compound; symmetry; case; method; result
monoclinic Ca₄PdCu; C2/c; -; DFT (r2SCAN); "energy above the convex hull 58 meV per atom; E_coh 2.98 eV per atom; electronic density of states at the Fermi level N(EF) 0.55 per eV per atom; unenhanced Sommerfeld coefficient γ 7.80 mJ/(mol K²); ρ 3.14 g/cm^3"
hexagonal LaCu₄Al₆; P6̄m2; -; DFT (r2SCAN); "energy above the convex hull 13 meV per atom; E_coh 4.10 eV per atom; electronic density of states at the Fermi level N(EF) 0.25 per eV per atom; unenhanced Sommerfeld coefficient γ 6.4 mJ/(mol K²); ρ 5.30 g/cm^3"
cubic SrMgRh₄; F4̄3m; -; DFT (r2SCAN); "energy above the convex hull 94 meV per atom; E_coh 4.42 eV per atom; electronic density of states at the Fermi level N(EF) 1.11 per eV per atom; unenhanced Sommerfeld coefficient γ 15.66 mJ/(mol K²); ρ 8.29 g/cm^3"
tetragonal Ba₅Ge₃F; I4/mcm; -; DFT (r2SCAN); "energy above the convex hull 11 meV per atom; E_coh 3.77 eV per atom; electronic density of states at the Fermi level N(EF) 0.64 per eV per atom; unenhanced Sommerfeld coefficient γ 13.68 mJ/(mol K²); ρ 5.09 g/cm^3"
NiCo3Te8; C2/m; -; r2SCAN+rVV10; "energy above the convex hull 8 meV per atom; E_coh 3.53 eV per atom; electronic density of states at the Fermi level N(EF) 0.39 per eV per atom; unenhanced Sommerfeld coefficient γ 10.9 mJ/(mol K²); ρ 7.69 g/cm^3; formation energy per atom including spin-orbit coupling -0.201 eV per atom"
rhombohedral Co₂AgCu(112̄0); R3̄m; film 3.9 angstroms in thickness; PBEsol+DMFT; electronic specific-heat coefficient γ 204.52 mJ/(mol K²)
orthorhombic PtCo₄Ni₃; Pmm2; +1% (010) biaxial strain; PBEsol+DMFT; electronic specific-heat coefficient γ 154.40 mJ/(mol K²)
tetragonal CoCu₈; I4/mmm; -; PBEsol+DMFT; electronic specific-heat coefficient γ 49.815 mJ/(mol K²)